First-principles data

When triclinic C13H11CoNO6 (P-1) is calculated with r2SCAN+rVV10, the electron effective mass at 4° from [111] is 10 m₀ and the electron effective mass at 2° from [11−1] is 42 m₀.

When rhombohedral Bi6GeTe10 (R-3m) is calculated with r2SCAN+SOC (remark: The undoped crystal's own electrons and holes change the coefficient by 10 μV/K or more up to 10¹⁹ per cm³ at 300 K, up to 10²⁰ at 600 K and up to 10²⁰ at 900 K, and the second set's often at heavier doping and lower temperature too. Those values, of which some even have their sign reversed, hang on the gap, and on giving electrons and holes the same relaxation time. r2SCAN usually makes a gap too narrow. HSE06 gives these bands a gap of 0.02 eV), the thermoelectric power of the undoped crystal at 900 K is -20 uV/K.

We ran r2SCAN meta-GGA on substitutional Hf on the Al site (HfAl) in amorphous Mg14.29Al28.57O57.14 (average over sites) (remark: the same calculation in HSE06 failed its lab check; a learned potential made the glass) and found that its charge-state transition level (+/0) referenced to the VBM is 4.01 eV, its charge-state transition level (0/−) referenced to the VBM is 4.05 eV and its charge-state transition level (+/−) referenced to the VBM is 4.03 eV.

When Y5Bi4Te (Immm) is calculated with r2SCAN+rVV10, the L* value is 70, the color coordinate a* is -1, the b* is 0.00 and the chroma (C*ab) is 1.